First-principles data

[r²SCAN] a-Al₁₈Nb₂₃Ta₅₉ (remark: a learned potential made the glass; some cells are partly ordered): electronic DOS g(E_F) = 0.75 per eV per atom, γ_band = 2.2 ×10⁻⁴ k_B/K per atom
[r²SCAN] Ru-Sn compound RuSn (Pm3̄m): E_above_hull = 63 meV/atom, cohesive energy (E_coh) = 4.84 eV per atom, electronic DOS g(E_F) = 0.17 per eV per atom, Sommerfeld parameter γ from the bare DOS at E_F = 0.78 mJ/(mol K²), density = 11.05 g/cc, energy of formation including the spin-orbit interaction = -0.058 eV per atom
[r²SCAN] Y-Zr-Ga compound YZr₂Ga₆ (P6/mmm): E_above_hull = 65 meV/atom, cohesive energy (E_coh) = 4.24 eV per atom, electronic DOS g(E_F) = 0.29 per eV per atom, Sommerfeld parameter γ from the bare DOS at E_F = 6.21 mJ/(mol K²), density = 6.85 g/cc
[r²SCAN] CdN₃O₆Rb (R3): vibrational contribution to the entropy at 50 K = 38 J/(mol K), vibrational contribution to the entropy at 100 K = 110 J/(mol K), vibrational contribution to the entropy at 200 K = 218 J/(mol K), vibrational contribution to the entropy at 298 K = 292 J/(mol K), vibrational contribution to the entropy at 600 K = 443 J/(mol K), vibrational contribution to the entropy at 1000 K = 570 J/(mol K)
[r²SCAN] zirconium palladium bismuth antimonide Zr₃Pd₄Bi₂Sb₂ (I4̄2m): vibrational contribution to the entropy at 50 K = 50 J/(mol K), vibrational contribution to the entropy at 100 K = 153 J/(mol K), vibrational contribution to the entropy at 200 K = 311 J/(mol K), vibrational contribution to the entropy at 298 K = 414 J/(mol K), vibrational contribution to the entropy at 600 K = 602 J/(mol K), vibrational contribution to the entropy at 1000 K = 740 J/(mol K)
[r2SCAN+rVV10] Br₃Cd₂F (C2/m): vibrational contribution to the entropy at 50 K = 48.0 J/(mol K), vibrational contribution to the entropy at 100 K = 109.8 J/(mol K), vibrational contribution to the entropy at 200 K = 196.2 J/(mol K), vibrational contribution to the entropy at 298 K = 252.6 J/(mol K), vibrational contribution to the entropy at 600 K = 354.6 J/(mol K), vibrational contribution to the entropy at 1000 K = 430.8 J/(mol K)
[r²SCAN] La-Hf-Pd compound LaHfPd₂ (R3̄m): E_above_hull = 112 meV/atom, cohesive energy (E_coh) = 5.28 eV per atom, electronic DOS g(E_F) = 0.75 per eV per atom, Sommerfeld parameter γ from the bare DOS at E_F = 7.08 mJ/(mol K²), density = 9.58 g/cc, energy of formation including the spin-orbit interaction = -0.654 eV per atom
[r2SCAN, quasi-harmonic to first order, at constant pressure, with the electrons' part, if any] zinc platinum oxide ZnPtO₂ (P4₂/mmc): heat capacity at constant pressure at 300 K (r2SCAN) = 78.0 J/(mol K)